At the r2SCAN level, Sm3SbO3 (space group C2/m, no. 12) (absolute temperature 300 K) shows a lattice thermal conductivity (a) of 2.3 W/(m K), a lattice thermal conductivity (b) of 3.8 W/(m K) and a lattice thermal conductivity (c) of 2.0 W/(m K). According to r2SCAN, KPr(SO4)2 (space group P-1) (at 600 K) has a lattice thermal conductivity of 0.87 W/(m K), an isotopically pure lattice thermal conductivity of 0.87 W/(m K), a lattice thermal conductivity in 100 nm grains of 0.83 W/(m K), a lattice thermal diffusivity of 0.32 mm²/s, an isochoric heat capacity of 2.68 MJ/(m³ K) and a heat capacity weighted anharmonic linewidth percent of frequency of 7.9. At the r2SCAN level, BaSi4O9 (space group P-6c2, no. 188) (absolute temperature 600 K) shows a lattice thermal conductivity of 3.2 W/(m K), an isotopically pure lattice thermal conductivity of 3.3 W/(m K), a lattice thermal conductivity in 100 nm grains of 2.9 W/(m K), a lattice thermal diffusivity of 1.1 mm²/s, an isochoric heat capacity of 2.88 MJ/(m³ K) and a heat capacity weighted anharmonic linewidth percent of frequency of 2.9. At the r²SCAN+rVV10 level, Sr4TeSe3 (space group P2/c, no. 13) (absolute temperature 300 K) shows a lattice thermal conductivity (a) of 6.3 W/(m K), a lattice thermal conductivity (b) of 5.8 W/(m K) and a lattice thermal conductivity (c) of 6.4 W/(m K). At the r²SCAN+rVV10 level, LaHBr2 (space group P6_3/mmc, no. 194) (absolute temperature 300 K) shows a lattice thermal conductivity of 6.4 W/(m K), an isotopically pure lattice thermal conductivity of 6.5 W/(m K), a lattice thermal conductivity in 100 nm grains of 4.1 W/(m K), a lattice thermal diffusivity of 5.0 mm²/s, an isochoric heat capacity of 1.29 MJ/(m³ K) and a heat capacity weighted anharmonic linewidth percent of frequency of 0.98. At the r2SCAN level, YVOSe2 (space group C2/m, no. 12) (absolute temperature 600 K) shows a lattice thermal conductivity (a) of 1.6 W/(m K), a lattice thermal conductivity (b) of 2.1 W/(m K) and a lattice thermal conductivity (c) of 1.3 W/(m K). According to r²SCAN+rVV10, Ba2Sr2As2O (space group I4/mmm, no. 139) (absolute temperature 300 K) has a lattice thermal conductivity (a) of 2.0 W/(m K), a lattice thermal conductivity (b) of 2.0 W/(m K) and a lattice thermal conductivity (c) of 1.4 W/(m K). According to r2SCAN, B20 iron monogermanide (absolute temperature 600 K) has a lattice thermal conductivity of 2.7 W/(m K), an isotopically pure lattice thermal conductivity of 2.7 W/(m K), a lattice thermal conductivity in 100 nm grains of 2.2 W/(m K), a lattice thermal diffusivity of 0.87 mm²/s, an isochoric heat capacity of 3.09 MJ/(m³ K) and a heat capacity weighted anharmonic linewidth percent of frequency of 2.8. At the r2SCAN level, delta-Pd2Al3 (absolute temperature 300 K) (remark: metallic, and in good metals electrons carry most of the heat; the lattice part leaves out scattering by electrons, so may be too high) shows a lattice thermal conductivity (a) of 9.0 W/(m K), a lattice thermal conductivity (b) of 9.0 W/(m K) and a lattice thermal conductivity (c) of 9.7 W/(m K). According to r²SCAN+rVV10, RbGaSbH (space group P3m1, no. 156) (absolute temperature 300 K) has a lattice thermal conductivity (a) of 4.1 W/(m K), a lattice thermal conductivity (b) of 4.1 W/(m K) and a lattice thermal conductivity (c) of 2.5 W/(m K). At the r²SCAN+rVV10 level, KMgAs (space group P4/nmm, no. 129) (absolute temperature 300 K) shows a lattice thermal conductivity (a) of 6.3 W/(m K), a lattice thermal conductivity (b) of 6.3 W/(m K) and a lattice thermal conductivity (c) of 2.2 W/(m K). At the r²SCAN+U level, BaMnB2O5 (space group P2_1/c, no. 14) (absolute temperature 600 K) shows a lattice thermal conductivity of 1.4 W/(m K), an isotopically pure lattice thermal conductivity of 1.5 W/(m K), a lattice thermal conductivity in 100 nm grains of 1.3 W/(m K), a lattice thermal diffusivity of 0.53 mm²/s, an isochoric heat capacity of 2.71 MJ/(m³ K) and a heat capacity weighted anharmonic linewidth percent of frequency of 5.6. At the r²SCAN+U level, Co2TeO6 (space group P4_2/mnm, no. 136) (absolute temperature 300 K) shows a lattice thermal conductivity (a) of 36 W/(m K), a lattice thermal conductivity (b) of 36 W/(m K) and a lattice thermal conductivity (c) of 56 W/(m K). At the r2SCAN level, PdCrO4 (space group Cmmm, no. 65) (absolute temperature 600 K) shows a lattice thermal conductivity of 17 W/(m K), an isotopically pure lattice thermal conductivity of 17 W/(m K), a lattice thermal conductivity in 100 nm grains of 13 W/(m K), a lattice thermal diffusivity of 4.4 mm²/s, an isochoric heat capacity of 3.78 MJ/(m³ K) and a heat capacity weighted anharmonic linewidth percent of frequency of 2.0. According to r²SCAN+U, NiTiO3 (nickel titanium trioxide) (space group R3c, no. 161) (absolute temperature 600 K) has a lattice thermal conductivity (a) of 6.3 W/(m K), a lattice thermal conductivity (b) of 6.3 W/(m K) and a lattice thermal conductivity (c) of 6.3 W/(m K). At the r2SCAN level, GaAlP2 (space group R3m, no. 160) (absolute temperature 300 K) shows a lattice thermal conductivity (a) of 60 W/(m K), a lattice thermal conductivity (b) of 60 W/(m K) and a lattice thermal conductivity (c) of 46 W/(m K). At the r²SCAN+rVV10 level, K2AgSb (space group Cmcm) (at 300 K) shows a lattice thermal conductivity of 1.1 W/(m K), an isotopically pure lattice thermal conductivity of 1.1 W/(m K), a lattice thermal conductivity in 100 nm grains of 0.83 W/(m K), a lattice thermal diffusivity of 0.89 mm²/s, an isochoric heat capacity of 1.22 MJ/(m³ K) and a heat capacity weighted anharmonic linewidth percent of frequency of 4.5. At the r2SCAN level, orthorhombic perovskite cupric selenite (absolute temperature 600 K) shows a lattice thermal conductivity of 2.7 W/(m K), an isotopically pure lattice thermal conductivity of 2.7 W/(m K), a lattice thermal conductivity in 100 nm grains of 2.3 W/(m K), a lattice thermal diffusivity of 0.82 mm²/s, an isochoric heat capacity of 3.26 MJ/(m³ K) and a heat capacity weighted anharmonic linewidth percent of frequency of 4.6. According to r2SCAN, La3YO6 (space group R-3) (at 300 K) has a lattice thermal conductivity of 7.3 W/(m K), an isotopically pure lattice thermal conductivity of 7.3 W/(m K), a lattice thermal conductivity in 100 nm grains of 3.9 W/(m K), a lattice thermal diffusivity of 3.6 mm²/s, an isochoric heat capacity of 2.02 MJ/(m³ K) and a heat capacity weighted anharmonic linewidth percent of frequency of 2.2. According to r²SCAN+rVV10, Ba3LaBiS6 (space group R-3c, no. 167) (absolute temperature 300 K) has a lattice thermal conductivity of 1.4 W/(m K), an isotopically pure lattice thermal conductivity of 1.4 W/(m K), a lattice thermal conductivity in 100 nm grains of 1.1 W/(m K), a lattice thermal diffusivity of 1.0 mm²/s, an isochoric heat capacity of 1.38 MJ/(m³ K) and a heat capacity weighted anharmonic linewidth percent of frequency of 3.3. At the r2SCAN level, AgPdRhO4 (space group Imma, no. 74) (absolute temperature 300 K) shows a lattice thermal conductivity (a) of 7.0 W/(m K), a lattice thermal conductivity (b) of 6.0 W/(m K) and a lattice thermal conductivity (c) of 6.6 W/(m K). At the r²SCAN+rVV10 level, HfTi2S6 (space group P-31m) (at 300 K) shows a lattice thermal conductivity of 4.6 W/(m K), an isotopically pure lattice thermal conductivity of 4.6 W/(m K), a lattice thermal conductivity in 100 nm grains of 2.5 W/(m K), a lattice thermal diffusivity of 2.5 mm²/s, an isochoric heat capacity of 1.82 MJ/(m³ K) and a heat capacity weighted anharmonic linewidth percent of frequency of 6.2. At the r²SCAN+U level, CsV(SO4)2 (space group P-3, no. 147) (absolute temperature 600 K) shows a lattice thermal conductivity of 1.2 W/(m K), an isotopically pure lattice thermal conductivity of 1.2 W/(m K), a lattice thermal conductivity in 100 nm grains of 1.1 W/(m K), a lattice thermal diffusivity of 0.52 mm²/s and an isochoric heat capacity of 2.33 MJ/(m³ K). At the r2SCAN level, Tm2Sn2O7 (space group Fd-3m) (at 300 K) shows a lattice thermal conductivity of 2.6 W/(m K), an isotopically pure lattice thermal conductivity of 2.6 W/(m K), a lattice thermal conductivity in 100 nm grains of 2.0 W/(m K), a lattice thermal diffusivity of 1.0 mm²/s, an isochoric heat capacity of 2.59 MJ/(m³ K) and a heat capacity weighted anharmonic linewidth percent of frequency of 5.1. At the r2SCAN level, Rb2ThF6 (space group P-62m, no. 189) (absolute temperature 300 K) shows a lattice thermal conductivity of 1.9 W/(m K), an isotopically pure lattice thermal conductivity of 1.9 W/(m K), a lattice thermal conductivity in 100 nm grains of 1.6 W/(m K), a lattice thermal diffusivity of 0.90 mm²/s, an isochoric heat capacity of 2.17 MJ/(m³ K) and a heat capacity weighted anharmonic linewidth percent of frequency of 4.6. According to r2SCAN, V3Se4 (space group C2/m, no. 12) (absolute temperature 300 K) has a lattice thermal conductivity (a) of 6.5 W/(m K), a lattice thermal conductivity (b) of 8.5 W/(m K) and a lattice thermal conductivity (c) of 6.5 W/(m K). At the r²SCAN+rVV10 level, ZnCl2 (zinc(II) chloride) (space group Pna2_1, no. 33) (absolute temperature 300 K) shows a lattice thermal conductivity (a) of 0.95 W/(m K), a lattice thermal conductivity (b) of 0.79 W/(m K) and a lattice thermal conductivity (c) of 1.1 W/(m K). At the r²SCAN+rVV10 level, CuMnInSe3 (space group Cm, no. 8) (absolute temperature 300 K) shows a lattice thermal conductivity (a) of 4.5 W/(m K), a lattice thermal conductivity (b) of 5.2 W/(m K) and a lattice thermal conductivity (c) of 4.3 W/(m K). According to r²SCAN+U, Ca2Mn3O8 (space group C2/m) (at 300 K) has a lattice thermal conductivity of 17 W/(m K), an isotopically pure lattice thermal conductivity of 18 W/(m K), a lattice thermal conductivity in 100 nm grains of 9.9 W/(m K), a lattice thermal diffusivity of 6.7 mm²/s, an isochoric heat capacity of 2.61 MJ/(m³ K) and a heat capacity weighted anharmonic linewidth percent of frequency of 0.77. At the r2SCAN level, SrNb2O6 (strontium metaniobate) (space group C2/m, no. 12) (absolute temperature 600 K) shows a lattice thermal conductivity of 3.2 W/(m K), an isotopically pure lattice thermal conductivity of 3.3 W/(m K), a lattice thermal conductivity in 100 nm grains of 2.7 W/(m K), a lattice thermal diffusivity of 1.3 mm²/s, an isochoric heat capacity of 2.59 MJ/(m³ K) and a heat capacity weighted anharmonic linewidth percent of frequency of 5.0. According to r²SCAN+U, YFeO4 (space group I4_1/amd, no. 141) (absolute temperature 300 K) has a lattice thermal conductivity (a) of 6.7 W/(m K), a lattice thermal conductivity (b) of 6.7 W/(m K) and a lattice thermal conductivity (c) of 10 W/(m K). At the r²SCAN+rVV10 level, Cs4ZrO4 (space group P2_1/c, no. 14) (absolute temperature 300 K) shows a lattice thermal conductivity (a) of 0.55 W/(m K), a lattice thermal conductivity (b) of 0.56 W/(m K) and a lattice thermal conductivity (c) of 0.65 W/(m K).